Simulation summary

## CaAu2Sn2 (C2/m)
HSE12s results
cell volume (10 atoms): 245.8 Å³

## NiAl (R-3, No. 148)
r2SCAN meta-GGA results
unit cell volume (hexagonal axes): 929.8 Å³
number of atoms in the cell: 78

## CsAg3Se2 (C2/m, No. 12)
r2SCAN+rVV10 results
unit-cell volume: 613.9 Å³
number of atoms in the cell: 24

## NbRuIrMo (Pmmm, No. 47)
r2SCAN meta-GGA results
conventional cell volume: 60.99 Å³
number of atoms in the cell: 4
volume per atom: 15.25 Å³

## zinc-blende ZnO
r2SCAN meta-GGA results
unit-cell volume: 94.32 Å³
number of atoms in the cell: 8

## Sr2CaAl (P4mm, No. 99)
DFT (PBEsol) results
volume of the unit cell: 150.8 Å³
number of atoms in the cell: 4

## WTaGe2Si2 (P4mm)
DFT (PBEsol) results
volume of the conventional unit cell (Z = 1): 87.60 Å³
volume per atom: 14.60 Å³

## Ta3Pb (I-42m, No. 121)
vdW-DF2 results
conventional cell volume: 706.0 Å³
number of formula units Z: 8
volume per atom: 22.06 Å³

## NaLi6TaO6 (R-3m)
r2SCAN meta-GGA results
cell volume (hexagonal axes): 408.7 Å³
number of formula units Z: 3

## CsRbThGeS4 (P2/m)
HSE06 hybrid DFT results
cell volume (8 atoms): 234.1 Å³

## MnPtH6 (R-3, No. 148)
r2SCAN meta-GGA results
unit cell volume (hexagonal axes, Z = 3): 206.0 Å³

## AuBiNF (P3m1, No. 156)
PBE+D3(BJ) results
unit cell volume: 74.88 Å³
number of formula units Z: 1